Computed values

With rVV10, we obtain for a two-dimensional (2D) nanosheet of Sb₆SSe₄Te₄ in Cm (number of layers: 1) (remark: doubtful) a VBM depth below vacuum of 5.49 eV. Calculations on a two-dimensional (2D) nanosheet of BiSbS₃ in R3m (2-layer slab) with PBE0@PBE (remark: doubtful) yield a VBM depth below vacuum of 6.38 eV. Calculations on the (100) surface of Al(CN)3 in Fm-3m with r²SCAN+rVV10 yield a VBM depth below vacuum of 8.05 eV. Calculations on the (11-20) surface of MgCdZnO3 in P3m1 (10.1 Å film) with vdW-DF-C09 yield a VBM depth below vacuum of 5.42 eV. With vdW-DF-cx, we obtain for the (110) surface of AgPS3 in C2/m (11.3 Å film) a VBM depth below vacuum of 5.60 eV. Calculations on a two-dimensional (2D) nanosheet of ordered W₀.₅Mo₀.₅SSe in Pm (2-layer slab) with r²SCAN+D3(BJ) yield a VBM depth below vacuum of 5.36 eV. Calculations on the CaC₂(001) surface in I4/mmm (film thickness 12.7 Å) with DFT-LDA yield a VBM depth below vacuum of 6.09 eV. Calculations on a sheet of InGaSSe in P63mc (1 layer) with HSE06@PBE (remark: doubtful) yield a VBM depth below vacuum of 6.31 eV.